{"compound": "Zr₂ON₂", "space_group": "#1", "system": "point defect Al(Zr), site 1a at 0.79 0.32 0.04", "method": "r²SCAN with HSE06 band edges", "trap level Et − Ev (0/-) [eV]": 0.60, "trap depth Ec − Et (0/-) [eV]": 2.05}
{"compound": "Li₄Mn₃V(PO₄)₄", "space_group": "#6", "method": "r²SCAN+U", "average on-site plus induced spin moment μs per V [Bohr magnetons]": 3}
{"compound": "potassium protactinium arsenide KPaAs₂", "space_group": "#166", "method": "r2SCAN", "shear strain at maximum shear stress [%]": 15, "(001)[100] ideal shear strength [GPa]": 1.85}
{"compound": "Ti₂NiPdAu₂Al₂", "space_group": "#115", "method": "r2SCAN", "interband contribution to ε2 at 0.5 eV": 30, "interband contribution to ε2 at 0.75 eV": 38, "interband contribution to ε2 at 1 eV": 31, "interband contribution to ε2 at 1.25 eV": 19, "interband contribution to ε2 at 1.5 eV": 14, "interband contribution to ε2 at 2 eV": 13}
{"compound": "CuAu-ordered In₀.₅Ga₀.₅P", "space_group": "#115", "system": "(001) surface plane", "method": "r2SCAN", "E_surf [J m-2]": 1.01}
{"compound": "Hf4NiIr", "space_group": "I422", "method": "r2SCAN", "g(EF) [per eV per atom]": 1.24}
{"compound": "MnRhTeO₆", "space_group": "#163", "method": "r²SCAN+U", "electric field gradient Vzz at Mn [×10²¹ V/m²]": -0.10, "magnitude of CQ(Mn) [MHz]": 0.824, "highest NQR transition frequency for Mn [MHz]": 0.245, "electric field gradient Vzz at Rh [×10²¹ V/m²]": -4.53, "asymmetry parameter η of the Rh EFG tensor": 0.00}
{"compound": "LaMg₆Ni₆ intermetallic", "space_group": "#71", "method": "r2SCAN", "dip position in the reflection spectrum [nm]": 470, "reflectance at the local minimum of the reflection spectrum [%]": 49}
{"compound": "C7H12Ag3N3O6S", "space_group": "P-1", "method": "r²SCAN+rVV10", "bulk-to-shear modulus ratio": 3.39, "longitudinal acoustic velocity [km s⁻¹]": 3.85, "transverse wave speed cT [km s⁻¹]": 1.77, "mean sound velocity vm [km s⁻¹]": 2.00, "characteristic Debye temperature Θ [K]": 278, "κL,min [W/mK]": 0.90}
{"compound": "Fe₅Ir intermetallic", "space_group": "#123", "method": "r²SCAN+rVV10", "net magnetization [μ_B/atom]": 2.46}
{"compound": "Ba2PdS3", "space_group": "Immm", "system": "(011) surface, ending in half a plane of S over Pd", "method": "r²SCAN+rVV10", "workfunction [eV]": 5.28}
{"compound": "orthorhombic silver indium sulfide", "method": "r2SCAN", "electric field gradient Vzz at Ag [×10²¹ V/m²]": 1.66, "asymmetry parameter η of the Ag EFG tensor": 0.49, "electric field gradient Vzz at In [×10²¹ V/m²]": -0.96, "asymmetry parameter η of the In EFG tensor": 0.80, "magnitude of CQ(In) [MHz]": 17.9, "highest NQR transition frequency for In [MHz]": 2.83}
{"compound": "titanium niobium carbide Ti₅NbC₃", "space_group": "#157", "method": "PET-OMAD-S (machine-learned potential)", "Voigt–Reuss–Hill shear modulus [GPa]": 68.15, "E_VRH [GPa]": 176.4, "elastic tensor component C11 [GPa]": 326.8, "elastic tensor component C12 [GPa]": 71.14, "elastic tensor component C13 [GPa]": 55.86, "elastic tensor component C33 [GPa]": 272.7}
{"compound": "Y2Ir5B4", "space_group": "Fmmm", "method": "r2SCAN", "Y 4d PDOS at EF (states/eV/Y atom)": 0.62, "Ir 5d PDOS at EF (states/eV/Ir atom)": 0.20, "B 2p PDOS at EF (states/eV/B atom)": 0.12}
{"compound": "Pnma PtSi(100) on P-3m1 Mg3Nb6O11(10-10)", "method": "r²SCAN+rVV10 with HSE06 band edges", "remark": "this method failed a lab check: a barrier's change between two metals on one substrate", "electron injection barrier [eV]": 0.79, "hole injection barrier [eV]": 0.39}
{"compound": "lead tin selenide Pb₄Sn₃Se₇", "space_group": "#12", "system": "point defect Na(Pb) (site 2 of 2), 1 in 12", "method": "r2SCAN", "lattice parameter along the a axis [angstrom]": 7.418, "unit cell dimension b [angstrom]": 4.304, "c-axis lattice parameter [angstrom]": 24.86, "average distance from the dopant site to its 6 nearest neighbors [angstrom]": 3.066, "volumetric strain based on volume per atom [%]": -1.051}